monoclinic calcium iodate (P2$_{1}$, No. 4) by r²SCAN, of the electrons alone, at long wavelengths -> optical refractive index 1.804, birefringence 0.169; vs experiment: Ca(IO3)2 (lautarite, P21/c): refractive index = 1.84 (at 589 nm)